- K2Mg2AsBi (space group P4mm): PET-OMat-S (machine-learned potential) volume of the conventional unit cell (6 atoms) 186.4 Å³, volume per atom 31.07 Å³
- RhZn2 (space group I4_1/amd): r²SCAN unit-cell volume (24 atoms) 325.2 Å³, volume per atom 13.55 Å³
- MnRu3Sn6 (space group P-4c2): GGA-PBE unit cell volume (20 atoms) 390.8 Å³
- La3HgN (space group C2/m): r²SCAN cell volume 532.4 Å³, number of atoms in the cell 20
- Al (space group Fm-3m): EAM (force field) cell volume 66.44 Å³, number of atoms in the cell 4, volume per atom 16.61 Å³
- V2O5 (space group P21/m): r2SCAN+U+rVV10 unit cell volume (28 atoms) 340.8 Å³
- rhombohedral Bi (space group R-3m): LAK (remark: doubtful: it relaxed to a cell whose proportions differ from the given one's by over 8%) unit cell volume (hexagonal axes, 6 atoms) 253.0 Å³, volume per atom 42.17 Å³
- MgZnGa2Al2O8 (space group Imm2): HSE unit-cell volume 277.7 Å³, number of atoms in the cell 28, volume per atom 9.918 Å³
- Ag2TiS3 (space group Cmc2_1): PET-OMat-S (machine-learned potential) unit cell volume 551.8 Å³, number of atoms in the cell 24
- rock salt MgS: GGA-PBE volume of the conventional unit cell 146.6 Å³, number of formula units Z 4
- CuNiSe2 (space group P3m1): SevenNet-l3i5 (machine-learned potential) unit cell volume (12 atoms) 228.1 Å³
- NiV2 (space group Fm-3m): GGA-PBE conventional cell volume (12 atoms) 174.5 Å³